formula	symmetry	method	remark	result
Sc4SnCBi	Cmcm	r²SCAN	-	unit-cell volume (Z = 4) 601.7 Å³; volume per atom 21.49 Å³
TaTiSi4	P6_222	r²SCAN	-	unit cell volume 255.4 Å³; number of formula units Z 3
Sc3YS4	Pm-3m	GGA-PBEsol	-	unit cell volume (Z = 1) 143.9 Å³
Pt4Bi3SbSe4	Cm	BEEF-vdW	-	unit cell volume (24 atoms) 591.8 Å³
W3NbS8	P-6m2	rev-vdW-DF2	-	cell volume 219.3 Å³; number of formula units Z 1
In2S	P-3m1	LDA	-	cell volume 69.53 Å³; number of atoms in the cell 3
hexagonal Ge2Sb2Te5	P-3m1	r2SCAN+D4	-	unit cell volume 284.5 Å³; number of atoms in the cell 9; volume per atom 31.61 Å³
Ag2CoSc3	Cmmm	r²SCAN	-	cell volume (Z = 4) 437.5 Å³
α-GeTe	R3m	GGA-PBEsol	-	cell volume V (hexagonal axes) 164.2 Å³; number of atoms in the cell 6
Be2MgTe2Se	P3m1	r2SCAN+rVV10	-	conventional cell volume (12 atoms) 283.9 Å³
Ge2Bi3SbTe8	Pm	r2SCAN+rVV10	-	volume of the conventional unit cell (Z = 1) 452.0 Å³
AlY3N4	Pca2_1	r²SCAN	-	conventional cell volume 878.1 Å³; number of atoms in the cell 64
VRbN2	I-42d	SevenNet-0 (machine-learned potential)	doubtful	conventional cell volume (16 atoms) 288.1 Å³
C14 Os2Y	-	GGA-PBEsol	-	unit-cell volume 210.3 Å³; number of atoms in the cell 12
Co2OsPd2	P4/mmm	r²SCAN	-	cell volume V (Z = 2) 131.9 Å³
rutile GeO2	-	PET-OMat-S (machine-learned potential)	-	conventional cell volume 58.56 Å³; number of formula units Z 2
BaSr2AlO4F	I4/mcm	r²SCAN	-	unit cell volume (Z = 4) 533.9 Å³; volume per atom 14.83 Å³
PtIr3	Pmmn	GGA-PBEsol	-	volume of the unit cell 114.4 Å³; number of formula units Z 2; volume per atom 14.31 Å³
SrTe	R3m	vdW-DF-cx	-	volume of the unit cell (hexagonal axes, 12 atoms) 441.9 Å³; volume per atom 36.82 Å³
SbB3O6	C2	r²SCAN	-	unit-cell volume 220.8 Å³; number of atoms in the cell 20
Na3SbSeS3	R3m	HSE06	-	unit cell volume (hexagonal axes) 583.9 Å³; number of formula units Z 3; volume per atom 24.33 Å³
AlTiIrTa	F-43m	HSE06	not the ground state	volume of the unit cell 249.5 Å³; number of formula units Z 4; volume per atom 15.60 Å³
In5SnSb3Te	P1	r2SCAN+rVV10	-	conventional cell volume (10 atoms) 351.5 Å³; volume per atom 35.15 Å³
Au4Ni	I4/mmm	GGA-PBEsol	-	volume of the unit cell (Z = 2) 156.6 Å³; volume per atom 15.66 Å³
Fe	Fm-3m	EAM (force field)	-	unit cell volume 48.97 Å³; number of atoms in the cell 4; volume per atom 12.24 Å³
MoW2GeSi5	Cm	GGA-PBEsol	-	unit cell volume (Z = 2) 245.4 Å³
Co2ZnSn4	R-3m	PET-OMat-S (machine-learned potential)	-	unit cell volume (hexagonal axes, 21 atoms) 413.2 Å³
rock-salt InN	Fm-3m	r2SCAN+rVV10	-	cell volume V (8 atoms) 100.0 Å³
high-temperature GeS2	-	vdW-DF-cx	-	volume of the unit cell 1233 Å³; number of formula units Z 16
CaO2	I4/mmm	r²SCAN	-	unit-cell volume 72.37 Å³; number of atoms in the cell 6
FeB-type HfSi	Pnma	r²SCAN	-	unit cell volume (8 atoms) 135.4 Å³
Zn4TiTa	Pmmm	SevenNet-l3i5 (machine-learned potential)	-	conventional cell volume 93.15 Å³; number of atoms in the cell 6